We ran r²SCAN on Na2MgCuH5 (space group Cmc21) and found that its electron DOS effective mass is 4.2 m_0, its conduction-band effective DOS at 300 K is 2.2e+20 per cm³, its energy separation to the next conduction band is 0.00 eV, its valence-band hole effective mass is 1.4 m_0, its m*$_{DOS}$,h is 3.1 m_0 and its effective density of states at the valence band edge at 300 K is 1.4e+20 per cm³.
We ran r²SCAN on Mg$_{8}$In$_{2}$Ga (space group Immm) and found that its energy width ΔE of the hyperbolic window is 0.00 eV and its mean imaginary part of the interband dielectric function from 800 to 2500 nm is 49.
When RhGeSb (space group P2$_{1}$/c) is calculated with r²SCAN, the ΔE$_{f}$ is -0.36 eV per atom.
When a Li$_\text{Be}$ center in BeZrI$_{6}$ (space group Cm) is calculated with r2SCAN+rVV10, against HSE06's band edges (remark: relaxed again to a b axis 6% shorter than its try's), the energy of the defect's acceptor level (E$_{VBM}$ = 0) is 0.65 eV and the ionisation energy of the defect's deepest level with respect to the closer band edge is 0.65 eV.
When a C$_\text{O}$ center in Sr$_{3}$P$_{6}$O$_{6}$N$_{8}$ (space group P-3) is calculated with r2SCAN with HSE06 band edges, the (1-/2-) charge transition level above the VBM is 3.59 eV and the (1-/2-) charge transition level below the CBM is 2.42 eV.
When Ca$_{2}$Os$_{3}$B$_{5}$ (space group C2) is calculated with r²SCAN, the elastic shear modulus is 67.9 GPa, the modulus of elasticity is 179 GPa, the ν is 0.32, the density is 8.38 g/cm³, the B is 153 GPa and the universal elastic anisotropy index is 2.7.
We ran r2SCAN+rVV10 on C$_{6}$H$_{3}$B$_{3}$F$_{9}$K$_{3}$ (space group P-1) and found that its C45 is -0.8 GPa, its C46 is -4.0 GPa and its C56 is 2.9 GPa.
When Hf$_{2}$TiAgC (space group P4/mmm) is calculated with r²SCAN, the occupation n_2p per C atom is 3.4 and the mean energy of the filled carbon 2p states measured from the Fermi level is -3.65 eV.
When Sr3InN (space group Pm-3m) is calculated with r2SCAN+rVV10, the net magnetic moment μ is 0.00 μB per atom.
We ran r²SCAN on Nb$_{4}$AlC$_{3}$ MAX phase and found that its ΔE$_{f}$ is -0.65 eV per atom.
We ran r2SCAN+rVV10 on the (211) surface of La3Au3Sb4 (space group I-43d) (ending in Sb over La and, on the other side, ending in Au over 2 Sb) and found that its average surface energy is 1.15 J m-2 and its mean direction-averaged surface stress (tensile positive) is 1.2 N/m.
We ran r2SCAN+rVV10 on Pm-3m HoHg(110) on P4/nmm Ba2OTe(001), fit 2 (remark: this method failed a lab check: work of separation) and found that its work of separation is 0.657 J m-2.